Calculated properties

| formula | symmetry | system | theory | result |
|---|---|---|---|---|
| hexagonal Ta<sub>4</sub>Cr<sub>3</sub> | #191 | +1.2% uniaxial strain along [0001] | LDA | DOS within ~0.2 eV of E<sub>F</sub> 0.809 states/eV per atom |
| Sr2CoGe2O7 | C2/c | - | r²SCAN+U | density ρ 4.65 g/cc; ΔE vs. competing phases 38 meV atom⁻¹ |